{"compound": "CsNaZnS2", "space_group": "I-4m2", "method": "PBEsol0", "cell volume [Å³]": 247.8, "number of formula units Z": 2}
{"compound": "AgNa2LaI6", "space_group": "R3, #146", "method": "r²SCAN", "cell volume (hexagonal axes) [Å³]": 1176, "number of formula units Z": 3}
{"compound": "ZrGaZn2", "space_group": "I4/mmm", "method": "PET-OMAD-S (machine-learned potential)", "cell volume (8 atoms) [Å³]": 132.1}
{"compound": "Ag2PbPuBr8", "space_group": "P-1", "method": "r2SCAN+rVV10", "cell volume (12 atoms) [Å³]": 373.8}